{"formula": "hexagonal Cs6Br5Cl", "sg": "P-62m", "xc": "HSE06", "remark": "doubtful: it includes the strain energy of another functional's geometry", "mixing enthalpy with respect to P63/mmc CsCl and P63/mmc CsBr [meV/atom]": 1.902}